BeO (112̄0) (wurtzite structure) covered by TiN (001)
functional: r²SCAN+rVV10
remark: this method failed a lab check: a work of adhesion's change between two substrates
interfacial cleavage energy: 0.47 J/m2
min(W_sep, 2γ_metal): 0.47 J/m2
Young contact angle θ_Y: 137 °

film of Th₃N₄ (0001) [R3̄m] on BaCu₂O₂ (112) [I4₁/amd]
functional: r²SCAN+rVV10
work of separation (WoS): 1.57 J/m2
shortest interfacial contact distance: 1.86 Å
interface dipole Δ: 0.01 eV

film of V₃S (110) [I4̄2m] on RuAl (100) [Pm3̄m]
functional: r²SCAN+rVV10
work of separation (WoS): 4.75 J/m2
shortest interfacial contact distance: 2.15 Å
CPD: -1.04 eV

film of PtSi (101) [Pnma] on CuInSe₂ (101) [I4̄2d]
functional: r²SCAN+rVV10
remark: this method failed a lab check: work of separation
work of separation (WoS): 1.18 J/m2

Ta₂B (101) (CuAl2 structure) covered by Ag (001)
functional: r²SCAN+rVV10
interfacial cleavage energy: 2.88 J/m2
min(W_sep, 2γ_metal): 2.59 J/m2
Young contact angle θ_Y: 0 °
interface spacing: 2.02 Å

I41/amd TiO2(101) on C2/c SnNb2O6(100)
functional: r²SCAN+rVV10
work of separation (WoS): 0.364 J/m2
shortest interfacial contact distance: 2.53 Å
interface dipole Δ: 0.0881 eV

HfO₂ (1̄11) (baddeleyite structure) covered by TiN (001)
functional: r²SCAN+rVV10
remark: this method failed a lab check: a work of adhesion's change between two substrates
interfacial cleavage energy: 1.47 J/m2
min(W_sep, 2γ_metal): 1.47 J/m2
Young contact angle θ_Y: 100 °

film of Hf₂S (0001) [P6₃/mmc] on Te (101̄0) [P3₁21]
functional: r²SCAN+rVV10
remark: this method failed a lab check: work of separation
work of separation (WoS): 3.37 J/m2

film of RuB₂ (001) [Pmmn] on Mo₅Ge₃ (110) [I4/mcm]
functional: r²SCAN+rVV10
work of separation (WoS): 4.26 J/m2
shortest interfacial contact distance: 2.26 Å
CPD: -0.86 eV

film of ZrGe₂ (001) [Cmcm] on NaCl (100) [Fm3̄m], lattice match 2
functional: r²SCAN+rVV10
remark: this method failed a lab check: work of separation
work of separation (WoS): 0.511 J/m2

film of Zr (0001) [P6₃/mmc] on LaTaO₄ (100) [P2₁/c]
functional: r²SCAN+rVV10
remark: this method failed a lab check: work of separation
work of separation (WoS): 1.96 J/m2

film of HfO₂ (110) [Fm3̄m] on InGaSb₂ (112) [P4̄m2] [zincblende (110)]
functional: r²SCAN+rVV10
work of separation (WoS): 0.99 J/m2
shortest interfacial contact distance: 1.82 Å
interface dipole Δ: -1.21 eV